Computed values

Compound; Symmetry; Functional; Remark; Result
RbCaSb; P4/nmm; DFT-r2SCAN; -; volume of the conventional unit cell (6 atoms) 246.8 Å³
Ta3SiC; No. 63; HISS; -; "volume of the conventional unit cell (Z = 4) 279.5 Å³; volume per atom 13.97 Å³"
BeCo2O4; No. 227; r²SCAN+U; -; volume of the conventional unit cell (56 atoms) 452.5 Å³
Eu2BN2I; No. 11; PBE+U; -; "volume of the conventional unit cell 577.7 Å³; number of formula units Z 4"
SnGeS2; Pmc21; r²SCANh; -; volume of the conventional unit cell (8 atoms) 189.3 Å³
Ba3La2PuTe6; C2/m; r²SCAN+rVV10; -; "volume of the conventional unit cell 899.3 Å³; number of formula units Z 2"
W4RhAl5; P4/m; DFT-PBEsol; -; "volume of the conventional unit cell (Z = 1) 147.2 Å³; volume per atom 14.72 Å³"
LiNbO2F2; No. 5; r²SCAN+rVV10; -; "volume of the conventional unit cell 142.8 Å³; number of atoms in the cell 12"
Cd5Se2Te3; No. 160; DFT-r2SCAN; -; "volume of the conventional unit cell (hexagonal axes) 981.2 Å³; number of formula units Z 3"
C8H26Al2N4; No. 2; HSE06+D3; -; "volume of the conventional unit cell 331.0 Å³; number of formula units Z 1; volume per atom 8.275 Å³"
ScPdSb2; No. 129; PBEsol+D3(BJ); -; "volume of the conventional unit cell 158.5 Å³; number of formula units Z 2"
ScLiAlSn; No. 47; SevenNet-l3i5 (machine-learned potential); doubtful: it relaxed to a cell whose proportions differ from the given one's by over 8%; volume of the conventional unit cell (4 atoms) 78.42 Å³
NiAg3O6; No. 65; CHGNet 0.3.0 (machine-learned potential); doubtful: it relaxed to a cell whose proportions differ from the given one's by over 8%; "volume of the conventional unit cell 253.8 Å³; number of atoms in the cell 20"
YZr3N4; P63mc; DFT-r2SCAN; -; "volume of the conventional unit cell 203.4 Å³; number of atoms in the cell 16"
MgZn3O4; R-3m; DFT-PBEsol; -; "volume of the conventional unit cell (hexagonal axes, 24 atoms) 231.6 Å³; volume per atom 9.652 Å³"
gold(III) phosphate (AuPO4); No. 82; DFT-HSE06; -; volume of the conventional unit cell (12 atoms) 151.9 Å³
Sc2ZrTe4; No. 12; r²SCAN+rVV10; -; volume of the conventional unit cell (14 atoms) 394.5 Å³
SiO2; C2/c; BKS (force field); doubtful: it relaxed to a cell whose proportions differ from the given one's by over 8%; "volume of the conventional unit cell 317.2 Å³; number of formula units Z 8; volume per atom 13.22 Å³"
Fe2MnPdNi4; No. 47; DFT-PBEsol; not the ground state; "volume of the conventional unit cell 92.18 Å³; number of atoms in the cell 8"
lead zirconium oxide (PbZrO3); No. 99; PET-OMat-S (machine-learned potential); -; "volume of the conventional unit cell 74.82 Å³; number of formula units Z 1; volume per atom 14.96 Å³"
Li2NaPb; Fm-3m; DFT-PBEsol; -; volume of the conventional unit cell (16 atoms) 335.6 Å³
Mg4S2SeTe; No. 65; DFT-PBE; -; "volume of the conventional unit cell 342.4 Å³; number of formula units Z 2"
WSnPt2S8; C2/m; PET-OMat-S (machine-learned potential); -; "volume of the conventional unit cell 533.6 Å³; number of atoms in the cell 24"
Ni5Co2Sn; No. 139; DFT-HSE06; -; volume of the conventional unit cell (16 atoms) 193.1 Å³
CsTi3Bi5; No. 191; vdW-DF-cx; -; volume of the conventional unit cell (9 atoms) 265.8 Å³
HfVO4; C2/m; r²SCAN+U; -; "volume of the conventional unit cell 311.5 Å³; number of formula units Z 4"
ScAl3C3; No. 194; r²SCAN+rVV10; -; "volume of the conventional unit cell (Z = 2) 161.6 Å³; volume per atom 11.54 Å³"
InBiTe2; No. 166; DFT-PBEsol; -; "volume of the conventional unit cell (hexagonal axes) 386.0 Å³; number of atoms in the cell 12"
Sc2MnNi2Sn; No. 164; DFT-r2SCAN; -; "volume of the conventional unit cell 98.42 Å³; number of atoms in the cell 6"
WMo3N2; No. 8; DFT-r2SCAN; -; "volume of the conventional unit cell 289.6 Å³; number of atoms in the cell 24"
PbGeO4; No. 88; r²SCAN+rVV10; -; "volume of the conventional unit cell 268.1 Å³; number of formula units Z 4"
dicalcium cuprate (Ca2CuO3); No. 63; DFT-r2SCAN; -; volume of the conventional unit cell (Z = 4) 312.7 Å³